Simulation summary

crystal	space group	functional	result
BrLu₃O₄	P4/mmm	r2SCAN+D3(BJ)-ATM	unit cell volume 128.3 Å³; number of formula units Z 1
Br₃CaLi	R3c	rev-vdW-DF2	volume of the unit cell (hexagonal axes, 30 atoms) 832.9 Å³
In₂PSb	P3m1	DFT (LDA)	volume of the unit cell 116.3 Å³; number of formula units Z 1; volume per atom 29.07 Å³
In2TeS	Ama2	DFT (LDA)	cell volume V 854.5 Å³; number of formula units Z 8; volume per atom 26.70 Å³